{"compound": "monoclinic BiCa₄Ge", "space_group": "C2/c", "method": "r2SCAN", "density of states at the Fermi level with spin-orbit coupling [per eV per atom]": 0.19}
{"compound": "monoclinic IrNb₃S₈", "space_group": "C2/c", "method": "r2SCAN+rVV10", "density of states at the Fermi level with spin-orbit coupling [per eV per atom]": 0.34, "cohesive energy per atom with spin-orbit coupling (SOC) [eV/atom]": 5.29}
{"compound": "orthorhombic AuO₆PdPt₂", "space_group": "Cmmm", "method": "r2SCAN", "density of states at the Fermi level with spin-orbit coupling [per eV per atom]": 0.11}
{"compound": "skutterudite Fe₄PrSb₁₂", "method": "r2SCAN", "remark": "4f levels left out", "density of states at the Fermi level with spin-orbit coupling [per eV per atom]": 0.22}
{"compound": "VIr2Pd", "space_group": "Ama2", "method": "r2SCAN", "density of states at the Fermi level with spin-orbit coupling [per eV per atom]": 0.70}
{"compound": "trigonal Fe₅Sn", "space_group": "P3̄m1", "method": "r2SCAN", "density of states at the Fermi level with spin-orbit coupling [per eV per atom]": 0.54}
{"compound": "MoNiIr", "space_group": "P21/m", "method": "r2SCAN", "density of states at the Fermi level with spin-orbit coupling [per eV per atom]": 0.71}
{"compound": "orthorhombic Ni₂Sn₃Y₃", "space_group": "Cmcm", "method": "r2SCAN", "density of states at the Fermi level with spin-orbit coupling [per eV per atom]": 0.37}
{"compound": "Ta3Mo5", "space_group": "R-3m", "method": "r2SCAN", "density of states at the Fermi level with spin-orbit coupling [per eV per atom]": 0.50}
{"compound": "Ca2YAu", "space_group": "P4mm", "method": "r2SCAN", "density of states at the Fermi level with spin-orbit coupling [per eV per atom]": 0.72}
{"compound": "hexagonal InSn₃", "space_group": "P6̄m2", "method": "r2SCAN", "density of states at the Fermi level with spin-orbit coupling [per eV per atom]": 0.54}
{"compound": "tetragonal IrLaSn₃", "space_group": "I4mm", "method": "r2SCAN", "density of states at the Fermi level with spin-orbit coupling [per eV per atom]": 0.30}
{"compound": "rhombohedral GaNp₃O₁₂Rb₂", "space_group": "R3̄m", "method": "r2SCAN", "density of states at the Fermi level with spin-orbit coupling [per eV per atom]": 0.52}
{"compound": "Ba3Pt4In7", "space_group": "C2/m", "method": "r2SCAN", "density of states at the Fermi level with spin-orbit coupling [per eV per atom]": 0.42}
{"compound": "tetragonal CoCr₂Ir₉", "space_group": "P4/mmm", "method": "r2SCAN", "density of states at the Fermi level with spin-orbit coupling [per eV per atom]": 0.87, "cohesive energy per atom with spin-orbit coupling (SOC) [eV/atom]": 5.91}
{"compound": "monoclinic MnNbTe₄", "space_group": "P2/m", "method": "r2SCAN+rVV10", "density of states at the Fermi level with spin-orbit coupling [per eV per atom]": 0.38}
{"compound": "monoclinic CuHfKSe₂Te", "space_group": "P2₁/m", "method": "r2SCAN+rVV10", "density of states at the Fermi level with spin-orbit coupling [per eV per atom]": 0.07}
{"compound": "trigonal CaCd₂EuPb₂", "space_group": "P3m1", "method": "r2SCAN", "density of states at the Fermi level with spin-orbit coupling [per eV per atom]": 0.14}
{"compound": "monoclinic NbNiPdTe₃", "space_group": "P2₁/m", "method": "r2SCAN+rVV10", "density of states at the Fermi level with spin-orbit coupling [per eV per atom]": 0.47}
{"compound": "monoclinic CrHg₂Se₆Ta₂", "space_group": "C2/m", "method": "r2SCAN+rVV10", "density of states at the Fermi level with spin-orbit coupling [per eV per atom]": 0.23}
{"compound": "orthorhombic Sb₄Sc₅Se", "space_group": "Immm", "method": "r2SCAN", "density of states at the Fermi level with spin-orbit coupling [per eV per atom]": 0.27}
{"compound": "cubic IrMoTaV", "space_group": "F4̄3m", "method": "r2SCAN", "density of states at the Fermi level with spin-orbit coupling [per eV per atom]": 0.78}
{"compound": "tetragonal FeMn₃Pt₁₂", "space_group": "P4/mmm", "method": "r2SCAN", "density of states at the Fermi level with spin-orbit coupling [per eV per atom]": 0.73, "cohesive energy per atom with spin-orbit coupling (SOC) [eV/atom]": 5.19}
{"compound": "orthorhombic Pt₂S₂Y₇", "space_group": "Imm2", "method": "r2SCAN", "density of states at the Fermi level with spin-orbit coupling [per eV per atom]": 0.69, "cohesive energy per atom with spin-orbit coupling (SOC) [eV/atom]": 5.37}